crystal & symmetry & method & field gradient Vzz (Sr) [×10²¹ V/m²] & field gradient's asymmetry (Sr) & quadrupole coupling size (Sr) [MHz] & highest NQR line (Sr) [MHz] & field gradient Vzz (Zr) [×10²¹ V/m²] & field gradient's asymmetry (Zr) \\
\hline
Sr2ZrMoO6 & #14 & r²SCAN+U & -3.75 & 0.66 & 27.6 & 4.44 & -5.32 & 0.46 \\